Computed values

Mg4GeHfO8 [P3m1, No. 156] by MACE-MPA-0 (machine-learned potential) → cell volume V (14 atoms) 167.2 Å³
Na2PdAs2 [P2_1/c, No. 14] by r2SCAN meta-GGA → cell volume V 200.8 Å³, number of formula units Z 2, volume per atom 20.08 Å³
Sn5Se2I6 [C2/m, No. 12] by rev-vdW-DF2 → cell volume V 919.5 Å³, number of formula units Z 2
spinel Y2CdSe4 [Fd-3m] by r2SCAN meta-GGA → cell volume V (56 atoms) 1616 Å³, volume per atom 28.85 Å³
Y2ScS2 [I4/mmm, No. 139] by r2SCAN meta-GGA → cell volume V (10 atoms) 226.5 Å³
PbOsCl6 [C2/c, No. 15] by r2SCAN+rVV10 → cell volume V (32 atoms) 790.1 Å³
Ba2H3Cl [P-3m1, No. 164] by rev-vdW-DF2 → cell volume V (6 atoms) 120.8 Å³
AlCrNbO6 [P42nm] by r2SCAN+U → cell volume V 180.2 Å³, number of formula units Z 2
NaBe4As2P [C2/m, No. 12] by TM → cell volume V 238.6 Å³, number of atoms in the cell 16
Sr2MgTeO6 [C2/m, No. 12] by HSE06 hybrid DFT → cell volume V (20 atoms) 248.4 Å³
Bi2CrMoO6 [R3, No. 146] by r2SCAN meta-GGA → cell volume V (hexagonal axes, 30 atoms) 378.3 Å³
FeNiIr2 [C2/m] by r2SCAN meta-GGA → cell volume V (Z = 2) 104.0 Å³